First-principles data

With r²SCAN+U, we obtain for KCuFeO2F2 [P4/nmm] a cell volume V of 181.2 Å³ and a number of formula units Z of 2.
Calculations on tetragonal TaNi5IrSi [P4/mmm] with DFT (r2SCAN) yield a volume of the conventional unit cell (8 atoms) of 94.32 Å³ and a volume per atom of 11.79 Å³.
With HSEsol, we obtain for orthorhombic MgCdTe2 [Pmc21] a unit cell volume of 267.9 Å³ and a number of formula units Z of 2.
With PET-MAD-S 1.6 (machine-learned potential), we obtain for In2Pb [C2/m] a volume of the conventional unit cell of 336.0 Å³ and a number of formula units Z of 4.
Calculations on monoclinic Hf4ZrMo [C2/m] with DFT (r2SCAN) yield a unit-cell volume (Z = 2) of 255.6 Å³.
With DFT (r2SCAN), we obtain for trigonal ZnTaAsO6 [P312] a volume of the unit cell of 97.56 Å³, a number of formula units Z of 1 and a volume per atom of 10.84 Å³.
With PET-MAD-S 1.6 (machine-learned potential), we obtain for Ti3Te2Se [R32] a cell volume V (hexagonal axes) of 358.4 Å³ and a number of atoms in the cell of 18.
With B3LYP, we obtain for orthorhombic CuGeO3 [Pmma] a conventional cell volume of 142.0 Å³ and a number of formula units Z of 2.
Calculations on orthorhombic Ni2As [Cmc21] with DFT (r2SCAN) yield a unit cell volume of 292.8 Å³ and a number of atoms in the cell of 24.
With PET-OMat-S (machine-learned potential), we obtain for monoclinic TiNbAl6 [C2/m] a conventional cell volume of 255.2 Å³ and a number of atoms in the cell of 16.
With DFT (LDA), we obtain for trigonal HfC [P3m1] a conventional cell volume (6 atoms) of 80.73 Å³.
With vdW-DF-cx, we obtain for monoclinic VPtS2Te2 [P2/m] a unit cell volume of 130.9 Å³ and a number of formula units Z of 1.
Calculations on Fr5NbS4Cl2 [Amm2] with r²SCAN+rVV10 yield a cell volume of 991.2 Å³ and a number of atoms in the cell of 24.
With DFT (r2SCAN), we obtain for cubic RbOsO3 [Pn-3] a unit cell volume of 852.6 Å³ and a number of formula units Z of 12.
Calculations on Ag8Mg15Al8SnTe32 [I-4] with DFT (r2SCAN) yield a volume of the conventional unit cell of 4173 Å³, a number of formula units Z of 2 and a volume per atom of 32.60 Å³.
With DFT (PBEsol), we obtain for cubic Ni2GeS4 [Fd-3m] a cell volume of 912.1 Å³ and a number of formula units Z of 8.